Mg3Au2Ga3 in #63 was studied in r2SCAN, where its gold 5d density of states at the Fermi energy per eV per gold atom equals 0.073, its gallium 4s density of states at the Fermi energy per eV per gallium atom equals 0.052 and its gallium 4p density of states at the Fermi energy per eV per gallium atom equals 0.49.
Ta2NiAl in #99 was studied in r2SCAN, where its tantalum 5d density of states at the Fermi energy per eV per tantalum atom equals 0.68, its nickel 3d density of states at the Fermi energy per eV per nickel atom equals 0.48 and its aluminum 3p density of states at the Fermi energy per eV per aluminum atom equals 0.14.
Within r2SCAN, CaEu2Ag3Pb3 in #187 is found to have a calcium 3d density of states at the Fermi energy per eV per calcium atom of 0.15, a europium 5d density of states at the Fermi energy per eV per europium atom of 0.27, a europium 4f density of states at the Fermi energy per eV per europium atom of 1.30, a silver 4d density of states at the Fermi energy per eV per silver atom of 0.040, a lead 6s density of states at the Fermi energy per eV per lead atom of 0.012 and a lead 6p density of states at the Fermi energy per eV per lead atom of 0.36.
HfTaMn2Ir2Al2 in P-4m2 was studied in r2SCAN, where its hafnium 5d density of states at the Fermi energy per eV per hafnium atom equals 0.42, its tantalum 5d density of states at the Fermi energy per eV per tantalum atom equals 0.44, its manganese 3d density of states at the Fermi energy per eV per manganese atom equals 1.01, its iridium 5d density of states at the Fermi energy per eV per iridium atom equals 0.26 and its aluminum 3p density of states at the Fermi energy per eV per aluminum atom equals 0.11.